First-principles data

DFT-r2SCAN gives ZrHf5N5(201) (space group #12) a surface energy of 2.04 J/m2.
SevenNet-0 (machine-learned potential) predicts that Al3Co2RhHf3(10-10) (space group #189) (11.9 Å film) has a surface energy of 1.65 J/m2.
DFT-r2SCAN predicts that the (21-34) surface of NaInS2 (space group R-3m) has a surface energy of 0.49 J/m2.
DFT-r2SCAN predicts that Al2O3(21-31) (space group #148) has a surface energy of 1.49 J/m2. In the lab, Al2O3 (phase not stated) shows a mean surface energy of 0.905 J/m² (polycrystal).
DFT-r2SCAN gives YH3(11-20) (space group #185) (top layer a half-occupied layer of H, then 3 H) a surface energy of 0.81 J/m2.
DFT-r2SCAN predicts that WCuO4(001) (space group #2) (top layer a half-occupied layer of O, then WO2) has a surface energy of 0.55 J/m2.
r2SCAN+rVV10 gives La2SrSe4(211) (space group #122) a surface energy of 0.83 J/m2.
PET-OMat-S (machine-learned potential) predicts that the (10-10) surface of InAl2P2As (space group P63mc) (3.5 Å film) has a surface energy of 0.48 J/m2.